Computed values

When Cs<sub>5</sub>SbSe<sub>4</sub>Cl<sub>2</sub> (Amm2, no. 38) is calculated with r2SCAN+rVV10, the electrons per atom (filled shells, Cs 5p) is 6.0, the band centre from the valence band top (filled shells, Cs 5p) is -7.90 eV, the electrons per atom (filled shells, Sb 5s) is 1.4, the band centre from the valence band top (filled shells, Sb 5s) is -9.92 eV, the electrons per atom (filled shells, Sb 5p) is 2.6 and the electrons per atom (filled shells, Se 4p) is 4.9. We ran r2SCAN+rVV10 on NaCe<sub>3</sub>Se<sub>4</sub> (Pm-3m, no. 221) and found that its electrons per atom (filled shells, Ce 5d) is 2.0, its electrons per atom (filled shells, Ce 4f) is 1.2, its band centre from the Fermi level (filled shells, Ce 4f) is -0.69 eV, its electrons per atom (filled shells, Se 4p) is 4.6 and its band centre from the Fermi level (filled shells, Se 4p) is -3.94 eV.